First-principles data

| Formula | Symmetry | System | Functional | Mean radial displacement of the defect's first coordination shell (positive outward) [Å] | Largest host-atom relaxation distance [Å] |
|---|---|---|---|---|---|
| trigonal AgAu4Cu2Sn5 | P3m1, #156 | neutral V_Au center (site 4 of 4), 36-atom cell | DFT (r2SCAN) | -0.102 | 0.111 |
| monoclinic Pb3SeSn3Te5 | P2/m, #10 | neutral V_Sn center (next to 1 Se and 5 Te), 24-atom cell | DFT (r2SCAN) | 0.106 | 0.332 |